Calculated properties

compound	space group	system	method	remark	result
BaLaSi	Pnma	-	DFT-r2SCAN	-	average net Bader charge per Ba atom 0.97 e; average net Bader charge per La atom 1.10 e; average net Bader charge per Si atom -2.07 e
TiRuIr$_{6}$	P4/mmm	-	LDA (VWN)	-	electronic DOS in a window of about ±0.2 eV centered on the Fermi energy 0.844 states/eV per atom
Y$_{7}$NbSi$_{8}$O$_{28}$	P1	-	DFT-r2SCAN	-	formation energy per atom -3.4 eV per atom
Y$_{6}$As$_{2}$TeSe$_{3}$	C2/m	-	DFT-HSE06	-	calculated E$_{g}$ 0.0 eV
Ru$_{2}$B$_{3}$	P6$_{3}$/mmc	hole carriers	r2SCAN with spin–orbit coupling	The undoped crystal's own electrons and holes change the coefficient by 10 μV/K or more up to 10²¹ per cm³ at 300 K, up to 10²¹ at 600 K and up to 10²¹ at 900 K, and the second set's often at heavier doping and lower temperature too. Those values hang on the overlap, and on giving electrons and holes the same relaxation time. r2SCAN can close a real gap	absolute Seebeck coefficient S(T = 600 K) at doping level N = 1e+21 cm⁻³ 4 μV K⁻¹
BaAu$_{2}$Bi$_{4}$	P4$_{2}$/mnm	-	r2SCAN+rVV10	-	reflectivity for light of wavelength 450 nm 58 %; reflectivity for light of wavelength 550 nm 61 %; reflectivity for light of wavelength 633 nm 59 %; reflectivity for light of wavelength 650 nm 59 %
Ru$_{3}$PdGa$_{4}$	Pmmm	-	DFT-r2SCAN	-	maximum ρλ over the transport axes 16.9 ×10⁻¹⁶ Ω m²
YTaPd2Sn2	Pmn21	-	r2SCAN shifted to the HSE06 gap	-	calculated optical absorption onset relative to E$_{g}$ 0.58 eV; direct optical absorption onset E$_{onset}$ at 10 μm⁻¹ 1.40 eV; direct absorption coefficient at 589 nm 51 per μm; limiting efficiency of a 0.5-micrometre-thick solar cell based on the direct absorption spectrum 10.6 %
silver(I) hexafluoroantimonate	Fm$\bar{3}$m	-	DFT-r2SCAN	-	electron effective mass m* 0.60 m₀
(0 1 0) Na$_{2}$AuCoO$_{4}$ surface	Amm2	t$_{film}$ = 7.2 Å	DFT-HSE06	not the ground state	surface EA 2.8 eV
KTh$_{2}$Se$_{6}$	Immm	-	r2SCAN+rVV10	-	N(E$_{F}$) including spin-orbit coupling 0.08 per eV per atom
Nb$_{2}$CrCo$_{3}$	R$\bar{3}$m	-	DFT-r2SCAN	-	bulk modulus B$_{0}$ 180 GPa